Computed values

[r²SCAN] LaVN2 [C2]: V–N nearest-neighbor distance = 1.81 Å, La–N nearest-neighbor distance = 2.49 Å
[r²SCAN] cuspidine-type Nd4Ga2O9: Ga–O nearest-neighbor distance = 1.81 Å, Nd–O nearest-neighbor distance = 2.31 Å